crystal; symmetry; case; method; remark; result
CdBeS2; Pna21; Be vacancy, in the growth that favours it most; r2SCAN with HSE06 band edges; further charges may be stable; defect formation energy at mid-gap 1.28 eV
trigonal Au2SrBaAs2; P-3m1; -; r2SCAN+rVV10; -; "elastic shear modulus 37.8 GPa; E 94.7 GPa; Poisson ratio 0.25; theoretical density 8.30 g/cm^3; bulk modulus of elasticity 60.4 GPa; universal anisotropic index 0.38"
rhombohedral Zn8NbZr2Hf; R3m; -; DFT (r2SCAN); -; V/N 16.0 Å³/atom
rhombohedral Sn2Si3C4Ge; R3m; at 6 GPa; hybrid DFT (HSE06); -; density of states within about 0.2 eV of the Fermi energy 0.086 states/eV per atom
orthorhombic KCa4B3O9; Ama2; -; DFT (r2SCAN); -; "energy above hull (E_hull) 0.0 meV atom⁻¹; cohesive energy Ec 6.17 eV per atom; theoretical density 3.15 g/cm^3"
C15 Co2Sc; -; -; DFT (r2SCAN); -; DOS(EF) 0.98 per eV per atom
trigonal Al2BP2As; P3m1; -0.5% biaxial strain parallel to (10-10); evGW0@r2SCAN; -; theoretical direct band gap 2.301 eV
orthorhombic Pt2PdCa2; Immm; -; DFT (r2SCAN); -; "C_abs/V of a small sphere in water (400–700 nm) 17 μm²/μm³; C_abs/V of a small sphere in water (700–1350 nm) 5.8 μm²/μm³"
rhombohedral Ir2RhTi4; R-3m; -; DFT (r2SCAN); -; "plasma energy 3.76 eV; r.m.s. Fermi speed 4.04 ×10⁵ m/s; product of resistivity and mean free path 15.2 ×10⁻¹⁶ Ω m²; min. plasma freq. 3.75 eV; largest intraband plasma frequency 3.77 eV; ρ × λ (best axis) 15.1 ×10⁻¹⁶ Ω m²"
orthorhombic Ga2ZnIr2NiZr3; Amm2; -; DFT (r2SCAN); -; "occupation n_3d per Zn atom 9.9; band center ε_3d − EF of occupied Zn states -7.10 eV; occupation n_4s per Ga atom 1.2; band center ε_4s − EF of occupied Ga states -6.88 eV; occupation n_4p per Ga atom 2.4; band center ε_4p − EF of occupied Ga states -3.09 eV"
hexagonal Au3Co2Hf3; P-62m; -; DFT (r2SCAN); -; density of states at the Fermi level with spin-orbit coupling 0.50 per eV per atom
hexagonal CuLaO2; P6_3/mmc; -; DFT (r2SCAN); -; "frequency of the lowest Γ-point optical mode (negative values denote imaginary frequencies) 34.58 cm-1; lattice thermal conductivity at 300 K, averaged over x, y and z 12.46 W/m·K; κL perpendicular to c at 300 K 12.10 W/m·K; lattice thermal conductivity κL along c at 300 K 13.16 W/m·K; average lattice thermal conductivity of the isotopically pure crystal at 300 K 12.50 W/m·K"
(110) tetragonal NiPtW surface; I4mm; film 7.7 angstroms in thickness; DFT-PBEsol; -; density of states within about 0.2 eV of the Fermi energy 1.013 states/eV per atom
tetragonal PdCoSi; P4/nmm; -; DFT-PBEsol; -; "elastic modulus C33 339.8 GPa; elastic modulus C44 72.43 GPa; Poisson's ratio from the Hill-averaged bulk and shear moduli 0.346; polycrystalline longitudinal sound velocity 5.999 km/s; polycrystalline shear wave velocity 2.909 km/s; θD from elastic constants 420.9 K"
monoclinic La7GeP5; C2/m; -; r2SCAN+rVV10; -; "theoretical density 5.12 g/cm^3; signed distance to the hull of all other phases (positive above) 42 meV atom⁻¹; cohesive energy Ec 5.50 eV per atom; density of states at the Fermi level 0.22 per eV per atom"
amorphous HfO2; -; H interstitial defect; hybrid DFT (HSE06); "this method failed its lab check; a learned potential made the glass; the carrier often lies away from the defect"; "standard deviation of the (+1/0) trap level above EV among sites 0.17 eV; standard deviation of the (0/-1) trap level above EV among sites 0.46 eV"